DFT results

| crystal | symmetry | method | γ [mJ/(mol K²)] |
|---|---|---|---|
| Th3C2O | Immm, no. 71 | PBEsol with the coupling to phonons | 9.11 |